Within r2SCAN+U, HfMnY2O6 (#14) is found to have a Weiss temperature θ_W of -8.3 K.

SnCaBaO4 (#63) (on the lattice of BaSrSnO4) was studied in r2SCAN, where its lowest Γ-point phonon frequency excluding acoustic modes (imaginary reported as negative) equals -155.2 cm⁻¹.

RuAc2O6 (#14) was studied in r2SCAN, where its average net Bader charge per Ac atom equals 2.34 e, its average net Bader charge per Ru atom equals 2.18 e and its average net Bader charge per O atom equals -1.14 e.

LaCu2Al2 (I4/mmm) was studied in r2SCAN, where its CIE 1976 lightness equals 73, its CIELAB a* equals 8, its colour coordinate b* equals -7 and its C* value in CIELAB color space equals 10.

Within r2SCAN+rVV10, trigonal Mo2ZrO8 (#163) is found to have a shear modulus of 18.1 GPa, an elastic modulus (E) of 46.3 GPa, a Poisson's ratio ν of 0.28, a density of 4.05 g/cm3, a bulk modulus B of 27.1 GPa and a universal anisotropy index (5G_V/G_R + K_V/K_R − 6) of 1.6. Experiment gives it a bulk modulus of 17 GPa (α). Experiment gives Mo2ZrO8 (phase not stated) a density of 3.9 g/cm³.

Within r2SCAN, KCO2N6 (#2) is found to have an average Bader volume of K of 20.4 Å³, an average Bader volume of C of 6.9 Å³, an average Bader volume of O of 15.9 Å³ and an average Bader volume of N of 11.6 Å³.

a cubic CdO(100)/orthorhombic InI(010) junction was studied in r2SCAN+rVV10, where its separation work equals 0.628 J m-2, its shortest nearest-neighbor distance across the interface equals 2.60 Å and its interface dipole barrier equals -0.350 eV.

CuGaSe2 (P3m1) was studied in r2SCAN, where its average Bader volume of Cu equals 14.9 Å³, its average Bader volume of Ga equals 15.8 Å³ and its average Bader volume of Se equals 28.9 Å³.

amorphous B22Ni78 was studied in r2SCAN (remark: a learned potential made the glass), where its density equals 8.39 g/cm3.

Within r2SCAN, PtFe2Ba3O9 (#12) is found to have a net magnetic moment μ of 0.0 μ_B/atom.

AcZn3Rb2F12 (#166) was studied in r2SCAN, where its net magnetic moment μ equals 0.1 μ_B/atom.

IrRbS2 (#166) was studied in LC-ωPBE, where its volume per atom equals 20 Å3/atom.